{"compound": "BaHgSe2", "space_group": "Pmc21", "system": "Eu on the Hg site, 2b (0.5 0.14 0.51), allowed μ_i giving the lowest defect E_form", "method": "r2SCAN+rVV10 with HSE06 band edges", "formation energy in the +1 charge state with the Fermi level at the valence band maximum [eV]": 0.28, "formation energy in the 0 charge state with the Fermi level at the valence band maximum [eV]": 0.89, "formation energy in the -1 charge state with the Fermi level at the valence band maximum [eV]": 2.62}
{"compound": "PbVO3Cl(100)", "space_group": "Pnma", "system": "Pb termination above O, from the bulk band edges", "method": "r2SCAN+rVV10", "surface ionization potential [eV]": 6.53}
{"compound": "C26H32Cl2MnN4O2", "space_group": "P-1", "method": "r2SCAN+rVV10", "N_V (300 K) [per cm³]": 2e+20, "separation of the two highest valence bands in the VBM spin channel [eV]": 0.26, "energy offset to the valence-band maximum of the other spin channel [eV]": 0.93}
{"compound": "Ni3CuGa2", "space_group": "P-3m1", "method": "DFT (r2SCAN)", "V_zz(Cu) [×10²¹ V/m²]": -0.22, "(V_xx − V_yy)/V_zz at the Cu site": 0.00, "magnitude of the Cu quadrupole coupling constant [MHz]": 1.17, "highest zero-field quadrupole resonance frequency of the Cu nuclei [MHz]": 0.587}
{"compound": "Sr2MgRh2", "space_group": "P4/mbm", "method": "DFT (r2SCAN)", "density of states at the Fermi level [per eV per atom]": 0.30}
{"compound": "BaCaSn", "space_group": "Pnma", "method": "r2SCAN+rVV10", "crystallographic density D_x [g cm⁻³]": 4.36, "energy above the convex hull of competing phases [meV/atom]": -58, "atomisation energy per atom [eV/atom]": 3.46}
{"compound": "K3PdF6", "space_group": "P21/c", "method": "DFT (r2SCAN)", "effective mass of holes in the b direction [m₀]": 8.1, "hole effective mass along a [m₀]": 10}
{"compound": "Mg8Ir2Pd", "space_group": "Immm", "method": "DFT (r2SCAN)", "real part of the dielectric constant at a wavelength of 633 nm": -8.5, "imaginary dielectric function ε_2(633 nm)": 15}
{"compound": "ZnMnScS4", "space_group": "Imma", "system": "temp. 600 K", "method": "DFT (r2SCAN)", "remark": "metallic, and in good metals electrons carry most of the heat; the lattice part leaves out scattering by electrons, so may be too high", "lattice thermal conductivity κ_L [W/(m·K)]": 2.7, "lattice contribution to thermal conductivity in the isotopically pure limit [W/(m·K)]": 2.7, "lattice contribution to the thermal conductivity with 100 nm grains [W/(m·K)]": 1.9, "lattice contribution to the thermal diffusivity [mm²/s]": 1.3, "isochoric volumetric heat capacity [MJ/(m³ K)]": 2.07, "anharmonic linewidth/frequency (heat-capacity-weighted, %)": 5.9}
{"compound": "Ba2YInO5", "space_group": "Cmc21", "method": "DFT (r2SCAN)", "spontaneous electric polarisation (P_s) [μC cm⁻²]": 44.1, "barrier height for polarisation switching, upper bound [meV/atom]": 78.6, "polar double-well depth (upper bound) [meV/atom]": 78.6, "intrinsic coercive field E_c (upper bound) [MV/cm]": 29.0, "E_nonpolar − E_polar [meV/atom]": 78.6}
{"compound": "BaAsSe3", "space_group": "P21/c", "system": "Br on the Se site, Wyckoff 4e, x = 0.13, y = 0.19, z = 0.95", "method": "r2SCAN+rVV10 with HSE06 band edges", "remark": "further charges may be stable", "full width at half maximum of the emission band at 300 K for electron capture at charge +1 [eV]": 0.44}
{"compound": "La5Ir2Pt", "space_group": "Cmcm", "method": "DFT (r2SCAN)", "unscreened plasma frequency [eV]": 2.26, "rms electron group velocity at E_F [×10⁵ m/s]": 3.31, "ρ_0 × λ [×10⁻¹⁶ Ω m²]": 34.2, "minimum plasma frequency [eV]": 1.59, "maximum Drude plasma frequency [eV]": 2.73, "resistivity × MFP along the best axis [×10⁻¹⁶ Ω m²]": 25.7}
{"compound": "SnF4", "space_group": "I4/mmm", "method": "r2SCAN+rVV10", "V_zz(Sn) [×10²¹ V/m²]": -25.3, "(V_xx − V_yy)/V_zz at the Sn site": 0.00}
{"compound": "V4AlC2P(0001)", "space_group": "P-6m2", "system": "V termination above C", "method": "DFT (r2SCAN)", "work function [eV]": 4.52}
{"compound": "TiTa4Nb", "space_group": "P-3m1", "method": "DFT (r2SCAN)", "V_zz(Ti) [×10²¹ V/m²]": 0.79, "(V_xx − V_yy)/V_zz at the Ti site": 0.00, "magnitude of the Ti quadrupole coupling constant [MHz]": 4.71, "highest zero-field quadrupole resonance frequency of the Ti nuclei [MHz]": 1.01, "V_zz(Nb) [×10²¹ V/m²]": 0.48, "(V_xx − V_yy)/V_zz at the Nb site": 0.00}
{"compound": "Mn2FeCoAl8", "space_group": "I4/mmm", "method": "AM05", "theoretical E_g [eV]": 0.00}